Computed values

According to r2SCAN+D3(BJ), Mo₃NbSSe₇ (space group Pm, #6) has a lattice constant a of 5.763 Å, a lattice constant b of 3.326 Å, a lattice constant c of 12.82 Å, a density of 6.525 g/cm³, a mean distance to the nearest neighbour of 2.505 Å and a β of the conventional cell of 90.05 °. At the DFT (r2SCAN) level, Al₂Ca₃Ge₃ (space group Pnma, #62) shows a states at the Fermi level per eV per atom of its element (Ca 3d) of 0.026, a states at the Fermi level per eV per atom of its element (Al 3p) of 0.012, a states at the Fermi level per eV per atom of its element (Ge 4s) of 0.002 and a states at the Fermi level per eV per atom of its element (Ge 4p) of 0.043. At the DFT (r2SCAN) level, Ni₂SrGeN (space group Cmcm, #63) shows a resistivity times mean free path along worst axis of 26.7 ×10⁻¹⁶ Ω m² and a spin polarisation of current of 51 %. At the DFT (r2SCAN) level, V₂HgO₆ (space group Pbca, #61) shows a bulk modulus of 103 GPa. At the DFT (r2SCAN) level, CdFe₆Si (space group R3̄m, #166) shows a density of states within about 0.2 eV of the Fermi level of 0.600 states/eV per atom, a spin polarisation near the Fermi level of -40.95 % and a largest spin moment on one atom of 2.644 μB. At the r2SCAN+rVV10 level, Au(111) on MoSi-ended Mo3Si(001) (A15 structure) shows a work of separation of 2.91 J/m², a work of adhesion (at most twice the metal's surface energy) of 2.45 J/m², a contact angle of 0 degrees and a spacing of 2.29 Å. According to DFT (PBEsol), GdKO2 (space group R-3m) has an energy of formation of -2.5 eV/atom. According to r2SCAN+rVV10, Sb₄O₆I (space group C2/m, #12) has a plasma frequency of 0.88 eV, a rms Fermi velocity of 1.50 ×10⁵ m/s, a resistivity times mean free path of 102 ×10⁻¹⁶ Ω m², a lowest plasma frequency of 0.39 eV, a highest plasma frequency of 1.15 eV and a resistivity times mean free path along best axis of 64.4 ×10⁻¹⁶ Ω m². According to HSE06 with spin–orbit coupling, electron carriers in AuAsS (space group Pca2₁, #29) has a highest power factor over relaxation time (300 K) of 6.4 ×10¹⁰ W/(m K² s), a highest power factor over relaxation time (600 K) of 20 ×10¹⁰ W/(m K² s) and a highest power factor over relaxation time (900 K) of 37 ×10¹⁰ W/(m K² s). At the r2SCAN+rVV10 level, Hg₅RbBr₁₁ (space group C2/m, #12) shows a field gradient Vzz (Rb) of -3.39 ×10²¹ V/m², a field gradient's asymmetry (Rb) of 0.57, a quadrupole coupling size (Rb) of 10.9 MHz and a highest NQR line (Rb) of 5.76 MHz. At the DFT (r2SCAN) level, Mn₂Ba₂As₂O (space group C2/m, #12) shows a rms displacement at 298 K (Ba, a) of 0.090 Å, a rms displacement at 298 K (Ba, b) of 0.104 Å, a rms displacement at 298 K (Ba, c) of 0.101 Å, a rms displacement at 298 K (Mn, a) of 0.084 Å, a rms displacement at 298 K (Mn, b) of 0.092 Å and a rms displacement at 298 K (Mn, c) of 0.094 Å. According to DFT (r2SCAN), Zr3CuPtNiAl3 (space group P-6) has a volume of 17 Å³/atom. At the r2SCAN+U level, PbFeO₄B (space group Pnma, #62) (600 K) shows a median free path (heat carriers) of 16 nm, a median speed (heat carriers) of 2.0 km/s and a median lifetime (heat carriers) of 6.5 ps. At the r2SCAN+rVV10 level, As (space group R3̄m, #166) shows an exfoliation energy of 15.4 meV/Å², an exfoliation energy of 94 meV/atom, an exfoliation energy without relaxing the layer of 28.0 meV/Å² and a layer ionisation energy of 5.65 eV. At the r2SCAN+rVV10 level, PaScS₄ (space group C2/m, #12) shows an electrons per atom (filled shells, Sc 3d) of 1.6, an electrons per atom (filled shells, Pa 6d) of 2.7, an electrons per atom (filled shells, Pa 5f) of 1.7, a band centre from the valence band top (filled shells, Pa 5f) of -1.42 eV, an electrons per atom (filled shells, S 3p) of 4.5 and a band centre from the valence band top (filled shells, S 3p) of -2.03 eV. According to rVV10, MnTiTe₄ (space group P3̄m1, #164) (pressurized to 1.5 GPa) has a volume of 26 Å³/atom. At the hybrid DFT (HSE06) level, SrRuZnH6 (space group R3m) (on the lattice of SrRuCdH6) shows a lowest optical phonon at the zone centre (negative if imaginary) of -62.01 cm⁻¹. At the DFT (r2SCAN) level, Mg4In15Sn (space group P4/mmm) shows a nearest neighbours (In–In) of 3.25 Å, a nearest neighbours (In–Sn) of 3.25 Å and a nearest neighbours (Mg–In) of 3.25 Å. According to a model fitted to full electron-phonon transport (PBEsol, on bands fitted to HSE06's, with spin-orbit coupling), BeCd₄Te₅ (space group I4̄, #82) has a best power factor with holes, as a mean over directions, by a model fitted to full matrix elements of 13 μW/(cm K²). At the DFT (r2SCAN) level, AlAgCaF₆ (space group P3̄1c, #163) shows a field gradient Vzz (Ag) of 4.82 ×10²¹ V/m², a field gradient's asymmetry (Ag) of 0.00, a field gradient Vzz (Ca) of 1.84 ×10²¹ V/m², a field gradient's asymmetry (Ca) of 0.00, a quadrupole coupling size (Ca) of 1.81 MHz and a highest NQR line (Ca) of 0.389 MHz. According to r2SCAN+rVV10, a film of PtSi(011) (Pnma) on Bi₂O₂Te(112) (I4/mmm) has a shortest distance across of 1.65 Å. At the DFT (r2SCAN) level, InCuSiS₄ (space group I4̄, #82) shows a theoretical band gap of 1.8 eV. According to r2SCAN+U, Cr₃P₂O₈ (space group P2₁/c, #14) has an electron density of states mass of 15 m_e, an effective density of conduction states at 300 K of 1.4e+21 per cm³, a distance to the next conduction band of its spin of 0.00 eV, a hole mass of 20 m_e, a hole density of states mass of 13 m_e and an effective density of valence states at 300 K of 1.2e+21 per cm³. At the isotropic Eliashberg theory in PBEsol level, Ca2Pd4As3 (space group I-4m2) shows a superconducting temperature by isotropic Eliashberg theory of 2.0 K. According to hybrid DFT (HSE06), Al on B's site next to N on B's site in h-BN (space group P63/mmc) has a net spin moment (charge +2) of 0 μB, a net spin moment (charge +1) of 1 μB and a net spin moment (charge 0) of 0 μB. At the hybrid DFT (HSE06) level, CuCaRbH₄ (space group P2₁/m, #11) shows a theoretical least direct gap of 3.78 eV and a theoretical band gap with spin-orbit coupling of 3.69 eV. According to r2SCAN+rVV10 with HSE06 band edges, I41/a BaMoO4(001) on F-43m CdS(100) has a valence offset (film less substrate) of -2.30 eV and a conduction offset (film less substrate) of 1.11 eV. According to DFT (r2SCAN), RuLa₂Ba₄SbO₁₂ (space group C2/m, #12) (300 K) has a lattice thermal conductivity of 1.5 W/(m K), an isotopically pure lattice thermal conductivity of 1.5 W/(m K), a lattice thermal conductivity in 100 nm grains of 1.4 W/(m K), a lattice thermal diffusivity of 0.67 mm²/s, an isochoric heat capacity of 2.18 MJ/(m³ K) and a heat capacity weighted anharmonic linewidth percent of frequency of 4.4. According to DFT (r2SCAN), CuPt₆Sc (space group P4/mmm, #123) has a states at the Fermi level of 0.95 per eV per atom. According to DFT (r2SCAN), AlAu₂Sc (space group P6₃/mmc, #194) has an absorption of a small sphere in water (400 to 700 nm) of 15 μm²/μm³ and an absorption of a small sphere in water (700 to 1350 nm) of 6.3 μm²/μm³. According to r2SCAN shifted to the HSE06 gap, Ce₂Li₂O₂TeSe (space group P4mm, #99) has a refractive index at 589 nm (across c) of 2.28 and a refractive index at 589 nm (along c) of 2.23. According to DFT (r2SCAN), Ga₃Zn (space group Cm, #8) has a net moment of 0.0 μB/atom.